Simulation summary

Formula  Symmetry  Functional  Conventional cell volume (Z = 1) [Å³]  Volume per atom [Å³]
HfSi$_7$C$_8$  No. 156  MACE-MPA-0 (machine-learned potential)  180.4  11.27